Computed values

Formula  Symmetry  Theory  Volume of the conventional unit cell (Z = 1) [Å³]
Sc3In2GaN6  P-3m1  r²SCAN+rVV10  136.5